First-principles data

| Compound | Space group | System | experiment | Functional | Result |
|---|---|---|---|---|---|
| MgIn8Sn2 | P4/mmm | - | - | DFT-r2SCAN | atomisation energy per atom 2.43 eV/atom; total DOS at the Fermi energy 0.44 per eV per atom; unenhanced Sommerfeld coefficient γ 11.3 mJ/(mol K²); density 6.58 g/cm3; formation energy with SOC 0.060 eV/atom |
| La3Zn2In | P4/mmm | - | - | DFT-r2SCAN | E_hull 21 meV/atom; atomisation energy per atom 3.28 eV/atom; total DOS at the Fermi energy 0.88 per eV per atom; unenhanced Sommerfeld coefficient γ 12.42 mJ/(mol K²); density 6.56 g/cm3 |
| L10 AuPd | - | - | - | PBEsol+DMFT | γel 2.680 mJ/(mol K²) |
| Sc3AuO | P4/mbm | - | - | DFT-r2SCAN | E_hull 36 meV/atom; atomisation energy per atom 5.42 eV/atom; total DOS at the Fermi energy 0.45 per eV per atom; unenhanced Sommerfeld coefficient γ 5.35 mJ/(mol K²); density 6.98 g/cm3; formation energy with SOC -1.775 eV/atom |
| alpha-Zn3V2O8 | - | - | - | r2SCAN, quasi-harmonic to first order, at constant pressure, with the electrons' part, if any | Cp(300 K) from r2SCAN 250 J/(mol K) |
| Pd8Ga | I4/mmm | - | - | DFT-r2SCAN | E_hull 12 meV/atom; atomisation energy per atom 4.18 eV/atom; total DOS at the Fermi energy 1.18 per eV per atom; unenhanced Sommerfeld coefficient γ 25.11 mJ/(mol K²); density 11.51 g/cm3 |
| Nb2Co2GaSb | I-42d | - | - | DFT-r2SCAN | constant-volume heat capacity at 50 K 24.0 J/(mol K); constant-volume heat capacity at 100 K 78.0 J/(mol K); constant-volume heat capacity at 200 K 124.2 J/(mol K); constant-volume heat capacity at 298 K 137.4 J/(mol K); constant-volume heat capacity at 600 K 146.4 J/(mol K); constant-volume heat capacity at 1000 K 148.2 J/(mol K) |
| Cr7Al45 | C2/m | - | - | DFT-r2SCAN | E_hull 20 meV/atom; atomisation energy per atom 3.67 eV/atom; total DOS at the Fermi energy 0.27 per eV per atom; unenhanced Sommerfeld coefficient γ 33.3 mJ/(mol K²); density 3.30 g/cm3 |
| Ca6Rh2Ag | Immm | - | - | DFT-r2SCAN | E_hull 24 meV/atom; atomisation energy per atom 3.22 eV/atom; total DOS at the Fermi energy 0.50 per eV per atom; unenhanced Sommerfeld coefficient γ 10.71 mJ/(mol K²); density 3.67 g/cm3 |
| V2SnC MAX phase | P63/mmc | - | - | DFT-r2SCAN | E_hull 44 meV/atom; atomisation energy per atom 5.44 eV/atom; total DOS at the Fermi energy 0.56 per eV per atom; unenhanced Sommerfeld coefficient γ 5.24 mJ/(mol K²); density 7.14 g/cm3; formation energy with SOC -0.385 eV/atom |
| Ca2AlTaO6 | P21/c | - | - | DFT-r2SCAN | vibrational entropy at 50 K 7 J/(mol K); vibrational entropy at 100 K 36 J/(mol K); vibrational entropy at 200 K 110 J/(mol K); vibrational entropy at 298 K 178 J/(mol K); vibrational entropy at 600 K 326 J/(mol K); vibrational entropy at 1000 K 447 J/(mol K) |
| Cs4Pa3Si4O17 | C2/m | - | - | DFT-r2SCAN | E_hull 0.0 meV/atom; atomisation energy per atom 6.36 eV/atom; total DOS at the Fermi energy 0.40 per eV per atom; unenhanced Sommerfeld coefficient γ 26.3 mJ/(mol K²); density 5.26 g/cm3; formation energy with SOC -3.197 eV/atom |
| TiPtIn | P63/mmc | - | - | PBEsol+DMFT | γel 6.000 mJ/(mol K²) |
| AuSbSe | Cm | - | - | r2SCAN+rVV10 | constant-volume heat capacity at 50 K 36.0 J/(mol K); constant-volume heat capacity at 100 K 58.8 J/(mol K); constant-volume heat capacity at 200 K 70.2 J/(mol K); constant-volume heat capacity at 298 K 72.6 J/(mol K); constant-volume heat capacity at 600 K 74.4 J/(mol K); constant-volume heat capacity at 1000 K 74.7 J/(mol K) |
| CaIn | I4/mmm | - | - | DFT-r2SCAN | constant-volume heat capacity at 50 K 23.2 J/(mol K); constant-volume heat capacity at 100 K 39.0 J/(mol K); constant-volume heat capacity at 200 K 46.8 J/(mol K); constant-volume heat capacity at 298 K 48.4 J/(mol K); constant-volume heat capacity at 600 K 49.6 J/(mol K); constant-volume heat capacity at 1000 K 49.8 J/(mol K) |
| NbCo4Al | F-43m | - | - | PBEsol+DMFT | γel 25.056 mJ/(mol K²) |
| Y2Co3Ge | P63/mmc | (10-10) surface, 9.0 Å film | - | PBEsol+DMFT | γel 41.382 mJ/(mol K²) |
| Pd2Al3 IMC | - | - | - | DFT-r2SCAN | excess volume relative to the pure elements 2.44 %; energy of formation ΔEf -390.5 kJ/mol; energy above competing phases -20.5 kJ/mol; modulus of elasticity in tension 189 GPa; bulk elastic modulus 141 GPa; shear modulus G 74 GPa |
| Ba3Ga2Al3 | P63/mmc | - | - | DFT-r2SCAN | constant-volume heat capacity at 50 K 84.8 J/(mol K); constant-volume heat capacity at 100 K 144.8 J/(mol K); constant-volume heat capacity at 200 K 181.6 J/(mol K); constant-volume heat capacity at 298 K 191.2 J/(mol K); constant-volume heat capacity at 600 K 197.6 J/(mol K); constant-volume heat capacity at 1000 K 198.4 J/(mol K) |
| AgHg2AlTe4 | I-42m | - | - | r2SCAN+rVV10 | constant-volume heat capacity at 50 K 106.4 J/(mol K); constant-volume heat capacity at 100 K 156.0 J/(mol K); constant-volume heat capacity at 200 K 184.8 J/(mol K); constant-volume heat capacity at 298 K 192.0 J/(mol K); constant-volume heat capacity at 600 K 197.6 J/(mol K); constant-volume heat capacity at 1000 K 199.2 J/(mol K) |
| TaHS2 | R3m | - | - | r2SCAN+rVV10, harmonic, at constant volume | harmonic vibrational heat capacity at 298 K calculated with r2SCAN 68.4 J/(mol K) |
| Bi2MgSnO6 | R3 | - | - | DFT-r2SCAN | vibrational entropy at 50 K 24 J/(mol K); vibrational entropy at 100 K 68 J/(mol K); vibrational entropy at 200 K 157 J/(mol K); vibrational entropy at 298 K 231 J/(mol K); vibrational entropy at 600 K 385 J/(mol K); vibrational entropy at 1000 K 508 J/(mol K) |
| Sc2AlSnC | P4/mmm | - | - | DFT-r2SCAN | E_hull 82 meV/atom; atomisation energy per atom 5.11 eV/atom; total DOS at the Fermi energy 0.49 per eV per atom; unenhanced Sommerfeld coefficient γ 5.75 mJ/(mol K²); density 4.82 g/cm3; formation energy with SOC -0.606 eV/atom |
| Zr3Al4C6 | R-3m | - | - | DFT-r2SCAN | gravimetric heat capacity (T = 300 K) 0.515 J/g·K; Cel 1 J/(mol K) |
| Sc6In2O | Fm-3m | - | - | PET-OMAD-S (machine-learned potential) | frequency of the lowest Γ-point optical mode (negative values denote imaginary frequencies) 107.3 cm^-1; directionally averaged linear coefficient of thermal expansion (CTE) at 300 K 11.85 10⁻⁶/K; Gruneisen gamma at 300 K 1.401; heat capacity Cp at 300 K 210.06 J/(mol K); absolute entropy at 298.15 K 272.43 J/(mol K) |
| Hf2Pt2InBi | I-42d | - | - | DFT-r2SCAN | constant-volume heat capacity at 50 K 60.6 J/(mol K); constant-volume heat capacity at 100 K 114.0 J/(mol K); constant-volume heat capacity at 200 K 139.2 J/(mol K); constant-volume heat capacity at 298 K 144.6 J/(mol K); constant-volume heat capacity at 600 K 148.2 J/(mol K); constant-volume heat capacity at 1000 K 149.4 J/(mol K) |
| TiFeIrGa | F-43m | (110) surface plane, film thickness 6.3 Å | - | PBEsol+DMFT | γel 25.040 mJ/(mol K²) |
| Ti8CoPd3 | P4/mmm | +1% biaxial strain in the (110) plane | - | PBEsol+DMFT | γel 28.45 mJ/(mol K²) |
| Zr6PtSn2 | P-62m | - | - | DFT-r2SCAN | E_hull 0.0 meV/atom; atomisation energy per atom 5.81 eV/atom; total DOS at the Fermi energy 0.78 per eV per atom; unenhanced Sommerfeld coefficient γ 16.47 mJ/(mol K²); density 8.16 g/cm3; formation energy with SOC -0.663 eV/atom |
| Mg2CoPd9 | P4/mmm | - | - | DFT-r2SCAN | E_hull 26 meV/atom; atomisation energy per atom 4.06 eV/atom; total DOS at the Fermi energy 0.91 per eV per atom; unenhanced Sommerfeld coefficient γ 25.7 mJ/(mol K²); density 9.92 g/cm3 |
| FeB | I41/amd | - | FeB (Pnma): Sommerfeld coefficient = 10.33 mJ/(mol K²) | PBEsol+DMFT | γel 19.786 mJ/(mol K²) |
| BaPtZn2Ga | Imm2 | - | - | DFT-r2SCAN | E_hull 80 meV/atom; atomisation energy per atom 3.24 eV/atom; total DOS at the Fermi energy 0.43 per eV per atom; unenhanced Sommerfeld coefficient γ 5.05 mJ/(mol K²); density 8.23 g/cm3; formation energy with SOC -0.522 eV/atom |